Rb2Ce2DyS6 [C2/m]
functional: r²SCAN+rVV10
magnetic moment at the cerium sites with the 4f moments of dysprosium omitted: 0.56 μ_B